Computed values

When the Mössbauer signal from 121Sb nuclei in simple cubic antimony is calculated with r²SCAN+rVV10, the Sb isomer shift relative to InSb is -2.51 mm/s and the Sb Mössbauer quadrupole coupling constant e²qQ is 0.00 mm/s.
We ran SG4 on a sheet of ScOCl (space group Pmmn) (1 layer) and found that its effective mass of electrons is 1.19 m0.
We ran r²SCAN+rVV10 on SiP2 (space group Pnma) and found that its E_exf per unit area is 20.0 meV Å⁻², its per-atom exfoliation energy is 58 meV/atom, its IE (monolayer) is 5.92 eV, its χ (monolayer) is 4.17 eV and its geometric thickness of one layer (without vdW radii) is 5.56 Å.
We ran r2SCAN on NaAg3S2 (space group Fd-3m, #227) and found that its Vzz at the S nucleus is 2.40 ×10²¹ V/m², its electric field gradient asymmetry η at the sulfur nucleus is 0.00, its size of the S NMR quadrupolar coupling CQ is 4.03 MHz and its highest-frequency S NQR line is 2.02 MHz.
We ran HSE06 with spin-orbit coupling where it matters, at 300 K on silicon disulfide (space group P21/c, #14) (carriers: electrons) and found that its m*_DOS,e (HSE06) is 2.08 m0.
We ran r2SCAN on La4Cu6MnS10 (space group P-1, #2) and found that its percent expansion of the a axis for 1% volume expansion is 0.49, its percent change in lattice parameter b per 1% change in volume is 0.21 and its percentage lattice strain Δc/c at 1% volume dilatation is 0.30.
We ran MS0 on Na2PdH6 (space group Fm-3m, #225) and found that its effective mass of electrons is 0.46 m0.
We ran r2SCAN on wurtzite-stannite Cu2ZnGeS4 (space group Pmn21) (remark: without LO-TO splitting) and found that its ω_max(Γ) is 385 1/cm.
When CaPtGe2(001) (space group Cmcm, #63) (outermost layer a half-occupied layer of CaGe2, subsurface Ge) is calculated with r2SCAN, the work function Φ is 3.58 eV.
We ran r2SCAN on ZrTiRu (space group Imma) and found that its ε1 at 633 nm is 1.4 and its imaginary permittivity ε″ at 633 nm is 27.
When LaAuTe2 (space group Pbcm) is calculated with r²SCAN+rVV10, the mean vibrational wavenumber of the La sublattice is 95 1/cm, the mean vibrational wavenumber of the Au sublattice is 64 1/cm and the mean vibrational wavenumber of the Te sublattice is 108 1/cm.
When TiMoB2 (space group Amm2, #38) is calculated with r2SCAN, the shear modulus G is 226 GPa and the Young's modulus (Y) is 532 GPa.